Simulation summary

compound, symmetry, functional, adsorption energy of H2O by r2SCAN [eV], adsorption energy of NH3 by r2SCAN [eV], adsorption energy of H2O less that of NH3 by r2SCAN [eV]
CuSbSr, "P6₃/mmc, #194", DFT (r2SCAN), -1.00, -0.83, -0.168